Calculated properties

rev-vdW-DF2 gives triclinic BiSb2I9Br6Cl18 (space group #2) a unit cell volume (36 atoms) of 1170 Å³ and a volume per atom of 32.50 Å³.
r2SCAN predicts that tetragonal MgHg2CdSe4 (space group #121) has a volume of the conventional unit cell (16 atoms) of 456.2 Å³.
r2SCAN gives hexagonal YPtPdIn (space group #186) a conventional cell volume (8 atoms) of 161.9 Å³ and a volume per atom of 20.24 Å³.
r2SCAN gives orthorhombic AuAg (space group #51) a unit cell volume (Z = 2) of 69.68 Å³.
HSE06 gives InGaO3 (space group Pna21) a unit-cell volume (40 atoms) of 475.6 Å³ and a volume per atom of 11.89 Å³.
HSE06 predicts that cubic BeSiB (space group #216) has a unit cell volume (Z = 4) of 116.6 Å³.
SevenNet-l3i5+D3(BJ) (machine-learned potential) gives trigonal Te (space group P3121) a cell volume (3 atoms) of 96.44 Å³.
SevenNet-l3i5 (machine-learned potential) gives monoclinic InGa3P2As2 (space group #8) a cell volume V of 377.6 Å³ and a number of atoms in the cell of 16.